{"formula": "Cu2B2SeS3", "sg": "C2", "xc": "r²SCAN", "remark": "signs depend on the cell's orientation", "piezoelectric charge constant (d34) [pC/N]": 1.1, "piezoelectric charge constant (d36) [pC/N]": 0.2}